Computed values

With r²SCAN+rVV10, we obtain for Bi₂AsS₂ in C2/m a bulk modulus of 38 GPa.
Calculations on Sr₂(NO₃)(OH)₃ in P6̄2m with r2SCAN yield a bulk modulus of 61 GPa.